Computed values

CsSc(CO3)2 (C2/c) was studied in r²SCAN, where its average Bader charge of Cs equals 0.90 e, its average Bader charge of Sc equals 2.22 e, its average Bader charge of C equals 2.38 e and its average Bader charge of O equals -1.31 e.